Simulation summary

Crystal	Symmetry	Case	Functional	δ(Ir) relative to metallic Ir [mm/s]
NiIrCu₂	C2/m, no. 12	iridium-193 Mössbauer spectra	r²SCAN	0.83
Sr₂GdIrO₆	P2₁/c, no. 14	iridium-193 Mössbauer spectra	r²SCAN	-0.09
Y₅IrIn₂	Pnma, no. 62	iridium-193 Mössbauer spectra	r²SCAN	2.76
IrSbAs	P2₁/c, no. 14	iridium-193 Mössbauer spectra	r²SCAN	-0.35
Y₄IrIn	F4̄3m, no. 216	iridium-193 Mössbauer spectra	r²SCAN	2.52
CeThIr₂P₂	P3̄m1, no. 164	iridium-193 Mössbauer spectra	r²SCAN	0.64
Sr₂ZrIrO₆	I4/m, no. 87	iridium-193 Mössbauer spectra	r²SCAN	-1.05
CaIrIn₅	P4/mmm, no. 123	iridium-193 Mössbauer spectra	r²SCAN	-0.60
Ti8IrSi2	C2/m	193Ir Mössbauer spectrum	r²SCAN	2.17